First-principles data

rev-vdW-DF2 run on Ga7PAs6 (R3m, rhombohedral), lattice parameters set to Al7PAs6 values finished: conduction-band effective mass = 0.03 m_0
mBEEF run on CrCu5 (P4/mmm, tetragonal) (remark: not the ground state; doubtful: it includes the strain energy of another functional's geometry) finished: E_form = 0.19 eV per atom
r2SCAN run on V3S (P42/nbc) finished: electronic DOS at the Fermi energy = 0.63 per eV per atom
r2SCAN run on Cs2RaAm2O7 (I4/mmm) finished: n(Cs 5p) per atom summed over filled states = 5.9, occupied Cs 5p band center relative to the valence band maximum = -7.41 eV, n(Am 6d) per atom summed over filled states = 1.6, occupied Am 6d band center relative to the valence band maximum = -3.25 eV, n(Am 5f) per atom summed over filled states = 5.8, occupied Am 5f band center relative to the valence band maximum = -1.35 eV
r2SCAN run on Na2SrBe2F8 (R-3m, rhombohedral) finished: average QTAIM charge of Na = 0.92 e, average QTAIM charge of Sr = 1.74 e, average QTAIM charge of Be = 1.78 e, average QTAIM charge of F = -0.89 e
r²SCAN+rVV10 with HSE06 band edges run on hexagonal vanadium aluminum carbide (0001) contact on tetragonal Cu2CdSiTe4(001) (remark: this method failed a lab check: a barrier's change between two metals on one substrate) finished: electron barrier height = 0.863 eV, hole barrier height = 0.276 eV
r2SCAN run on Gd3Mg3InGa2 (P-62m) finished: n(In 5p) per atom summed over filled states = 3.3, centroid of the occupied In 5p PDOS (EF = 0) = -2.21 eV, n(Ga 4s) per atom summed over filled states = 1.3, centroid of the occupied Ga 4s PDOS (EF = 0) = -6.25 eV, n(Ga 4p) per atom summed over filled states = 2.9, centroid of the occupied Ga 4p PDOS (EF = 0) = -1.66 eV
SCAN run on silver aluminum telluride (I-42d, tetragonal) finished: E_form = -0.39 eV per atom
r²SCAN+D3(BJ)-ATM run on ordered Sn0.5Ge0.5O2 (I41md, tetragonal) finished: static k value = 14.9
r2SCAN run on BeCdZn2Te4 (Cm, monoclinic) finished: lattice parameter a = 14.37 angstrom, b-axis lattice constant = 4.307 angstrom, c-axis lattice parameter = 7.497 angstrom, volumetric mass density = 5.541 g/cm³, average nearest-neighbor distance = 2.576 angstrom, lattice parameter β (conventional cell) = 99.76 degrees
r2SCAN run on Pt8Ga3Ge (Pm, monoclinic) finished: orbital-resolved DOS at EF for Pt 5d (eV⁻¹ per Pt atom) = 0.30, orbital-resolved DOS at EF for Ga 4s (eV⁻¹ per Ga atom) = 0.039, orbital-resolved DOS at EF for Ga 4p (eV⁻¹ per Ga atom) = 0.21, orbital-resolved DOS at EF for Ge 4s (eV⁻¹ per Ge atom) = 0.045, orbital-resolved DOS at EF for Ge 4p (eV⁻¹ per Ge atom) = 0.24
r2SCAN run on SrAgO2 (C2/m, monoclinic), calculated at 300 K finished: κL along a = 6.5 W/mK, κL,b = 5.1 W/mK, c-axis lattice thermal conductivity = 5.0 W/mK
r²SCAN+rVV10 run on cesium tetrabromothallate(III) (P212121, orthorhombic) finished: per-axis rms displacement of Cs atoms from equilibrium at 298 K = 0.203 angstrom, per-axis rms displacement of Tl atoms from equilibrium at 298 K = 0.179 angstrom, per-axis rms displacement of Br atoms from equilibrium at 298 K = 0.197 angstrom
r²SCAN+SOC run on Hf3TaFe8 (R3m) finished: spin contribution to the magnetization = 1.02 T
HSE06 run on AgBe2AlO4 (P-3m1) finished: average volume per atom = 8.8 A^3/atom
r²SCAN+rVV10 with dielectric-dependent hybrid r²SCAN band edges run on silicon carbide (110) [F-43m]/cubic boron phosphide (110) finished: hole barrier from SiC into BP = -1.79 eV